First-principles data

HSE06+SOC gives tetragonal CaSn4Te5 [I4/mmm] an undoped electrical conductivity over relaxation time at room temperature of 0.0047 ×10¹⁸ per Ω m s, an undoped electrical conductivity over relaxation time at 600 K of 0.28 ×10¹⁸ per Ω m s and an undoped electrical conductivity over relaxation time at 900 K of 1.5 ×10¹⁸ per Ω m s.

HSE06+SOC predicts that cubic strontium hexaboride (SrB6) [Pm-3m] has an undoped electrical conductivity over relaxation time at room temperature of 0.0011 ×10¹⁸ per Ω m s, an undoped electrical conductivity over relaxation time at 600 K of 0.16 ×10¹⁸ per Ω m s and an undoped electrical conductivity over relaxation time at 900 K of 1.1 ×10¹⁸ per Ω m s.

HSE06+SOC gives monoclinic Li4Ba3Sn8 [C2/m] an undoped electrical conductivity over relaxation time at room temperature of 47 ×10¹⁸ per Ω m s, an undoped electrical conductivity over relaxation time at 600 K of 48 ×10¹⁸ per Ω m s and an undoped electrical conductivity over relaxation time at 900 K of 51 ×10¹⁸ per Ω m s.

HSE06+SOC predicts that Zr2Pd2AlBi [I-42d] has an undoped electrical conductivity over relaxation time at 600 K of 0.012 ×10¹⁸ per Ω m s and an undoped electrical conductivity over relaxation time at 900 K of 0.23 ×10¹⁸ per Ω m s.

r2SCAN+SOC predicts that monoclinic Cu2HgSnTe2Se2 [C2] (remark: The undoped crystal's own electrons and holes change the coefficient by 10 μV/K or more up to 10¹⁹ per cm³ at 300 K, up to 10²⁰ at 600 K and up to 10²⁰ at 900 K, and the second set's often at heavier doping and lower temperature too. Those values, of which some even have their sign reversed, hang on the overlap, and on giving electrons and holes the same relaxation time. r2SCAN can close a real gap. HSE06 gives these bands a gap of 0.27 eV) has an electrical conductivity divided by relaxation time (undoped, third-best conducting axis, 300 K) of 1.7 ×10¹⁸ per Ω m s, an electrical conductivity divided by relaxation time (undoped, third-best conducting axis, 600 K) of 4.1 ×10¹⁸ per Ω m s and an electrical conductivity divided by relaxation time (undoped, third-best conducting axis, 900 K) of 7.2 ×10¹⁸ per Ω m s.

HSE06+SOC gives orthorhombic InGaAlSb3 [Imm2] an undoped electrical conductivity over relaxation time along the a axis at 600 K of 0.0021 ×10¹⁸ per Ω m s, an undoped electrical conductivity over relaxation time along the a axis at 900 K of 0.051 ×10¹⁸ per Ω m s, a ratio of b-axis electrical conductivity to relaxation time at 600 K without doping of 0.0019 ×10¹⁸ per Ω m s, a ratio of b-axis electrical conductivity to relaxation time at 900 K without doping of 0.044 ×10¹⁸ per Ω m s, a c-axis electrical conductivity per relaxation time σ/τ of the undoped material at 600 K of 0.0016 ×10¹⁸ per Ω m s and a c-axis electrical conductivity per relaxation time σ/τ of the undoped material at 900 K of 0.036 ×10¹⁸ per Ω m s.

HSE06+SOC predicts that monoclinic BiAsTe3 [P21/m] has an electrical conductivity divided by relaxation time (undoped, third-best conducting axis, 300 K) of 0.0013 ×10¹⁸ per Ω m s, an electrical conductivity divided by relaxation time (undoped, third-best conducting axis, 600 K) of 0.17 ×10¹⁸ per Ω m s and an electrical conductivity divided by relaxation time (undoped, third-best conducting axis, 900 K) of 0.99 ×10¹⁸ per Ω m s.

HSE06+SOC gives orthorhombic SrRh2Ga2 [Fddd] an undoped electrical conductivity over relaxation time at room temperature of 1.2 ×10¹⁸ per Ω m s, an undoped electrical conductivity over relaxation time at 600 K of 6.1 ×10¹⁸ per Ω m s and an undoped electrical conductivity over relaxation time at 900 K of 17 ×10¹⁸ per Ω m s.

r2SCAN+SOC gives trigonal Ba3Mg2Cu2Sb4 [P-3m1] (remark: The undoped crystal's own electrons and holes change the coefficient by 10 μV/K or more up to 10¹⁹ per cm³ at 600 K and up to 10¹⁹ at 900 K, and the second set's often at heavier doping and lower temperature too. Those values hang on the gap, and on giving electrons and holes the same relaxation time. r2SCAN usually makes a gap too narrow. HSE06 gives these bands a gap of 0.56 eV) an undoped electrical conductivity over relaxation time at room temperature of 0.011 ×10¹⁸ per Ω m s, an undoped electrical conductivity over relaxation time at 600 K of 0.41 ×10¹⁸ per Ω m s and an undoped electrical conductivity over relaxation time at 900 K of 1.6 ×10¹⁸ per Ω m s.

r2SCAN+SOC predicts that monoclinic copper aluminum ditelluride (CuAlTe2) [Pm] (remark: The undoped crystal's own electrons and holes change the coefficient by 10 μV/K or more up to 10¹⁸ per cm³ at 900 K, and the second set's often at heavier doping and lower temperature too. Those values hang on the gap, and on giving electrons and holes the same relaxation time. r2SCAN usually makes a gap too narrow. HSE06 gives these bands a gap of 1.30 eV) has an undoped electrical conductivity over relaxation time at 600 K of 0.00043 ×10¹⁸ per Ω m s and an undoped electrical conductivity over relaxation time at 900 K of 0.019 ×10¹⁸ per Ω m s.

r2SCAN+SOC predicts that Ag2BeSnSe4 [I-42m] (remark: The undoped crystal's own electrons and holes change the coefficient by 10 μV/K or more up to 10¹⁸ per cm³ at 300 K, up to 10¹⁹ at 600 K and up to 10²⁰ at 900 K, and the second set's often at heavier doping and lower temperature too. Those values, of which some even have their sign reversed, hang on the gap, and on giving electrons and holes the same relaxation time. r2SCAN usually makes a gap too narrow. HSE06 gives these bands a gap of 0.64 eV) has an undoped electrical conductivity over relaxation time along the a axis at room temperature of 0.087 ×10¹⁸ per Ω m s, an undoped electrical conductivity over relaxation time along the a axis at 600 K of 0.97 ×10¹⁸ per Ω m s, an undoped electrical conductivity over relaxation time along the a axis at 900 K of 2.9 ×10¹⁸ per Ω m s, a c-axis electrical conductivity per relaxation time σ/τ of the undoped material at room temperature of 0.030 ×10¹⁸ per Ω m s, a c-axis electrical conductivity per relaxation time σ/τ of the undoped material at 600 K of 0.37 ×10¹⁸ per Ω m s and a c-axis electrical conductivity per relaxation time σ/τ of the undoped material at 900 K of 1.1 ×10¹⁸ per Ω m s.

r2SCAN+SOC gives wurtzite aluminum antimonide (remark: The undoped crystal's own electrons and holes change the coefficient by 10 μV/K or more up to 10¹⁸ per cm³ at 900 K, and the second set's often at heavier doping and lower temperature too. Those values hang on the gap, and on giving electrons and holes the same relaxation time. r2SCAN usually makes a gap too narrow. HSE06 gives these bands a gap of 1.42 eV) an undoped electrical conductivity over relaxation time at 900 K of 0.0083 ×10¹⁸ per Ω m s.

HSE06+SOC gives monoclinic CaBiO3 [P21/c] an undoped electrical conductivity over relaxation time at 900 K of 0.0013 ×10¹⁸ per Ω m s.

HSE06+SOC gives monoclinic CdGeAsP [Cc] an undoped electrical conductivity over relaxation time at 600 K of 7.7e-05 ×10¹⁸ per Ω m s and an undoped electrical conductivity over relaxation time at 900 K of 0.0049 ×10¹⁸ per Ω m s.

HSE06+SOC predicts that rhombohedral AlSnSe [R-3m] has an undoped electrical conductivity over relaxation time at room temperature of 37 ×10¹⁸ per Ω m s, an undoped electrical conductivity over relaxation time at 600 K of 48 ×10¹⁸ per Ω m s and an undoped electrical conductivity over relaxation time at 900 K of 57 ×10¹⁸ per Ω m s.

HSE06+SOC predicts that monoclinic RhBi2 has a σ/τ (undoped, best-conducting axis, 300 K) of 16 ×10¹⁸ per Ω m s, a σ/τ (undoped, best-conducting axis, 600 K) of 26 ×10¹⁸ per Ω m s, a σ/τ (undoped, best-conducting axis, 900 K) of 39 ×10¹⁸ per Ω m s, an undoped electrical conductivity over relaxation time along the second principal axis at room temperature of 14 ×10¹⁸ per Ω m s, an undoped electrical conductivity over relaxation time along the second principal axis at 600 K of 26 ×10¹⁸ per Ω m s and an undoped electrical conductivity over relaxation time along the second principal axis at 900 K of 39 ×10¹⁸ per Ω m s.